Simulation summary

Task: estimate the DFT (r2SCAN) result for Ca7Ge3N2 [Cmmm].
Answer: mean interband ε2 from 800 to 2500 nm 4.8

Task: estimate the DFT (r2SCAN) result for Sc2GeSe [R-3m].
Answer: absorption of a small sphere in water (400 to 700 nm) 16 μm²/μm³ and absorption of a small sphere in water (700 to 1350 nm) 5.3 μm²/μm³

Task: estimate the r2SCAN+rVV10 result for GaGeSb [P-3m1] (remark: without LO-TO splitting).
Answer: top optical phonon 253 cm⁻¹

Task: estimate the DFT (r2SCAN) result for the (10-10) surface of Dy3CuGeS7 [P63] (ending in half a plane of Cu over 2 S).
Answer: surface energy 0.7 J/m²